Within r²SCAN+rVV10, NpI₃Br (No. 63) is found to have a formation energy from the elements of -1.2 eV per atom.
ordered Ba₃Al₀.₅In₁.₅O₆ (No. 38) was studied in r²SCAN, where its formation energy from the elements equals -2.6 eV per atom.